Computed values

crystal, symmetry, theory, result
intermetallic Y3PtZn2, "P4/mmm, #123", DFT (PBEsol), cell volume (6 atoms) 128.0 Å³
Ba3SrSn3Si (barium strontium tin silicide), "Pmn2_1, #31", r2SCAN meta-GGA, volume of the unit cell 584.2 Å³; number of atoms in the cell 16
KTlCdSe2 (potassium thallium cadmium selenide), "C2/m, #12", r2SCAN+rVV10, cell volume 624.4 Å³; number of atoms in the cell 20; volume per atom 31.22 Å³
TaZrN2 (tantalum zirconium nitride), "P-6m2, #187", LAK, volume of the unit cell 46.25 Å³; number of atoms in the cell 4